Simulation summary

The (110) surface of cubic magnesium palladium antimonide Mg<sub>5</sub>Pd<sub>4</sub>Sb<sub>4</sub> [P-43m, cubic] was studied in DFT-r2SCAN, where its adsorption energy of the undissociated H<sub>2</sub> molecule with the r²SCAN meta-GGA equals -0.13 eV.

Within DFT-r2SCAN, monoclinic TbMo<sub>2</sub>SbO<sub>9</sub> [C2/c, monoclinic] is found to have a formation enthalpy of -2.40 eV per atom.

Ta2Nb4C3P3 [C2/c] was studied in DFT-r2SCAN, where its unscreened plasma frequency equals 4.70 eV, its root mean square (RMS) electron velocity on the Fermi surface equals 6.06 ×10⁵ m/s, its electrical resistivity times electron MFP equals 14.1 ×10⁻¹⁶ Ω m², its lowest plasma frequency ω<sub>p</sub> equals 4.61 eV, its maximum plasma frequency equals 4.79 eV and its resistivity–mean free path product along the best axis equals 14.0 ×10⁻¹⁶ Ω m².

Within rev-vdW-DF2, rhombohedral B<sub>9</sub>C<sub>3</sub>F<sub>15</sub> [R-3, rhombohedral] is found to have a formation enthalpy of -2.10 eV per atom.

Within DFT-r2SCAN, cubic ScNbCr<sub>4</sub> intermetallic [F-43m, cubic] is found to have an imaginary part of the dielectric constant due to interband transitions at 3 eV of 20 and an imaginary part of the dielectric constant due to interband transitions at 5 eV of 9.8.

Within DFT-r2SCAN, monoclinic Sc<sub>6</sub>HfZr<sub>2</sub> intermetallic [C2/m, monoclinic] is found to have a N(E<sub>F</sub>) of 1.16 per eV per atom.

monoclinic magnesium chloride bromide (MgBrCl) [C2/m, monoclinic] was studied in r²SCAN+rVV10, where its mean Bader atomic volume of magnesium equals 5.6 Å^3, its mean Bader atomic volume of bromine equals 36.4 Å^3 and its mean Bader atomic volume of chlorine equals 31.1 Å^3.

Within r²SCAN+U, monoclinic NiMnP<sub>2</sub>O<sub>7</sub> [C2, monoclinic] is found to have a bulk modulus K of 137 GPa.

tetragonal Ni<sub>4</sub>Zn<sub>5</sub> intermetallic [I4/mmm, tetragonal] was studied in DFT-r2SCAN, where its Ni 3d partial density of states at the Fermi level per eV per Ni atom equals 0.76 and its Zn 3d partial density of states at the Fermi level per eV per Zn atom equals 0.010.

Within DFT-r2SCAN, tetragonal zirconium aluminum arsenide Zr<sub>4</sub>AlAs [P4/mcc, tetragonal] is found to have an interband ε<sub>2</sub> averaged over 800–2500 nm of 36.

Within r²SCAN+rVV10, Sr2ZnAs2 [Ibam] (at 300 K) is found to have a phonon thermal conductivity in the a direction inside one 100 nm grain of 1.6 W m-1 K-1, a single-grain lattice thermal conductivity κ<sub>l</sub> (b axis, 100 nm grain) of 1.4 W m-1 K-1 and a κ<sub>L</sub> along c in a single 100 nm grain of 1.9 W m-1 K-1.

lanthanum zirconium oxide pyrochlore was studied in revPBE, where its C<sub>33</sub> equals 254 GPa, its C<sub>44</sub> equals 80.6 GPa and its C<sub>66</sub> equals 80.6 GPa.

Within DFT-r2SCAN, orthorhombic cadmium platinum tin oxide CdPtSn<sub>2</sub>O<sub>6</sub> [Cmmm, orthorhombic] (-0.75% [001] uniaxial strain) is found to have a computed band-gap energy of 0.00 eV.

Within DFT-r2SCAN, monoclinic Co<sub>4</sub>CuAl<sub>12</sub> intermetallic [C2/m, monoclinic] is found to have a N(E<sub>F</sub>) of 0.24 per eV per atom.

The (11-20) surface of trigonal BiGaTeO<sub>6</sub> [P312, trigonal] (7.8 Å thin film) was studied in SevenNet-l3i5 (machine-learned potential), where its specific surface energy equals 0.96 J/m^2.

Within r²SCAN+rVV10, amorphous Si59Mg33Al8 oxide (remark: a learned potential made the glass) is found to have a harmonic heat capacity at 500 K of 1.01 J/(g K) and a harmonic heat capacity at 600 K of 1.07 J/(g K).